PBE predicts that HfTaMo4 (F-43m, cubic) has a volume of 17.6 Å³/atom.